Computed values

| Crystal | Space group | System | Method | Remark | Result |
|---|---|---|---|---|---|
| LaNi4Zn | Cmmm, No. 65 | - | DFT (r2SCAN) | - | nearest neighbours (Ni–Ni) 2.45 Å; nearest neighbours (Ni–Zn) 2.49 Å; nearest neighbours (La–Ni) 2.78 Å |
| Ge31Se63Te6 glass | - | - | r2SCAN+rVV10 | a learned potential made the glass; its conductivities tend to be high | Cahill-Pohl minimum thermal conductivity at 300 K 0.25 W/(m K); Cahill-Pohl minimum thermal conductivity at high temperature 0.25 W/(m K); longitudinal speed of sound 2.15 km/s; transverse speed of sound 1.18 km/s |
| Ca5V3O13 | P63/m, No. 176 | - | DFT (r2SCAN) | - | highest phonon frequency 950 cm-1; mean phonon frequency 363 cm-1; Debye temperature of the mean phonon frequency 697 K; widest phonon gap 326 cm-1; zero point energy 67.6 meV/atom; isochoric specific heat at 298 K 0.711 J/(g K) |
| skutterudite RhAs3 | - | - | DFT (r2SCAN) | - | states at the Fermi level per eV per atom of its element (Rh 4d) 0.011; states at the Fermi level per eV per atom of its element (As 4s) 0.002; states at the Fermi level per eV per atom of its element (As 4p) 0.003 |
| Li3TmBi2Se6 | C2/m | - | DFT (r2SCAN) | 4f levels left out | calculated least direct gap 2.30 eV |
| cubic BaSnO3 | Pm-3m | interstitial O | hybrid DFT (HSE06) | - | emission width at 300 K (electron capture at charge +1) 0.81 eV |
| VRhSb | F-43m, No. 216 | - | DFT (r2SCAN) | - | sizes of spin moments (with spin-orbit coupling, V) 1.71 μB |
| BiScO3 | R3c | interstitial H, in the growth that favours it most | r2SCAN with HSE06 band edges | - | formation energy with Fermi level in mid gap 0.72 eV |
| hexagonal La2O3 | - | C_La | PBE0 | C_La(-3) can rearrange into a lower defect; C_La can rearrange into a lower defect; the host may rearrange around C_La(-4); the host may rearrange around C_La(-3) | transition level above valence band (-3/-4) 4.70 eV |
| Rb3K2TlBr6 | C2/m, No. 12 | - | r2SCAN+rVV10 shifted to the HSE06 gap | - | onset of direct absorption at 1 per μm 4.75 eV; calculated onset above band gap 0.00 eV; onset of direct absorption at 10 per μm 5.33 eV; direct absorption at 589 nm 0.00 per μm; efficiency of an ideal solar cell 0.5 μm thick by direct absorption 0.0 % |
| (11-20)-oriented Mg2Sn3O8 surface | P63mc, No. 186 | O-terminated, with a half-occupied layer of Sn2O2 and Mg2SnO4 beneath | DFT (r2SCAN) | - | filled surface states above valence top 0.16 eV; empty surface states below conduction bottom 0.38 eV; tensile surface stress averaged over directions 0.2 N/m |
| H3Fe2O3Cl | R-3m, No. 166 | Cu_Fe (4-fold site), 1 in 8 | hybrid DFT (HSE06) | - | calculated gap between filled and empty levels 2.116 eV; net spin moment of the cell 29 μB; largest spin moment on one atom 3.625 μB |
| Zr2Zn16Al | R3m, No. 160 | - | DFT (r2SCAN) | - | resistivity times mean free path along worst axis 22.5 ×10⁻¹⁶ Ω m² |
| W4Nb3 | R-3m, No. 166 | on the lattice of Ta4Nb3 | DFT-PBEsol | - | phonon-limited resistivity at 300 K 6 μΩ cm |
| CsHg3Br7 | C2/m, No. 12 | - | r2SCAN+rVV10 | - | mean Bader charge (Cs) 0.85 e; mean Bader charge (Hg) 0.72 e; mean Bader charge (Br) -0.43 e |
| TaFe4Rh | F-43m | - | DFT (r2SCAN) | - | sizes of spin moments (with spin-orbit coupling, Ta) 0.57 μB; sizes of spin moments (with spin-orbit coupling, Fe) 2.60 μB; sizes of spin moments (with spin-orbit coupling, Rh) 0.74 μB; net spin moment (with spin-orbit coupling) 9.91 μB per formula unit |
| V9Ir | C2/m, No. 12 | - | DFT (r2SCAN) | - | elastic constant (C44) 78.9 GPa; elastic constant (C55) 50.8 GPa; elastic constant (C66) 44.2 GPa; elastic constant (C15) -24.7 GPa; elastic constant (C25) 14.6 GPa; elastic constant (C35) 7.7 GPa |
| As2Se3 | P-3m1, No. 164 | - | r2SCAN+SOC | The undoped crystal's own electrons and holes change the coefficient by 10 μV/K or more up to 10¹⁸ per cm³ at 600 K and up to 10¹⁹ at 900 K, and the second set's often at heavier doping and lower temperature too. Those values, of which some even have their sign reversed, hang on the gap, and on giving electrons and holes the same relaxation time. r2SCAN usually makes a gap too narrow. HSE06 gives these bands a gap of 0.83 eV | undoped conductivity over relaxation time (a, 600 K) 0.041 ×10¹⁸ per Ω m s; undoped conductivity over relaxation time (a, 900 K) 0.58 ×10¹⁸ per Ω m s; undoped conductivity over relaxation time (c, 600 K) 0.016 ×10¹⁸ per Ω m s; undoped conductivity over relaxation time (c, 900 K) 0.22 ×10¹⁸ per Ω m s |
| CsZnInAs2 | C2/m | - | HSE06+D3 | - | volume 27 Å³ per atom |
| CsNaTiO3 | Cmcm, No. 63 | H_i | r2SCAN with HSE06 band edges | - | zero phonon line (hole capture at charge 0) 3.90 eV; relaxation energy (hole capture at charge 0) 0.92 eV; mean phonon energy (hole capture at charge 0) 72 meV; lower bound on the Huang Rhys factor (hole capture at charge 0) 12.8; classical barrier to nonradiative capture (hole capture at charge 0) 2.43 eV; emission peak if radiative (hole capture at charge 0) 2.98 eV |
| NaSb3F10 | P63 | - | r2SCAN+SOC | - | valence spin splitting 2 meV; conduction spin splitting 0.00 meV |
| FePtRhGe | F-43m, No. 216 | - | SevenNet-0 (machine-learned potential) | - | volume 15 Å³ per atom |
| Cu2CdSiSe4 | Pmn21, No. 31 | +1% uniaxial strain along [010] | DFT (r2SCAN) | - | lowest optical phonon at the zone centre (negative if imaginary) 41.31 cm⁻¹ |
| face-centered cubic Pt (100)/orthorhombic InGaN2 (110) [wurtzite (10-10)], coincidence cell 4 | - | - | r2SCAN+rVV10 | - | shortest distance across 2.06 Å; interface dipole 1.05 eV |